Simulation summary

Within r²SCAN+SOC, CN3Ta4 [Pm] is found to have a conventional cell volume of 94.61 Å³ and a number of atoms in the cell of 8.

Within MACE-MPA-0+D3(BJ) (machine-learned potential), Hg7S2Te5 [Cm] is found to have a conventional cell volume of 910.0 Å³ and a number of formula units Z of 2.

Ba4Hf3S10 [I4/mmm] was studied in r²SCAN, where its conventional cell volume equals 884.3 Å³ and its number of atoms in the cell equals 34.

Within BLYP, MgCr2O4 [Cmcm] is found to have a conventional cell volume of 274.1 Å³, a number of atoms in the cell of 28 and a volume per atom of 9.790 Å³.